Calculated properties

When ReTcB₄ (No. 59) is calculated with r2SCAN, the conventional cell volume is 108.2 Å³ and the number of atoms in the cell is 12.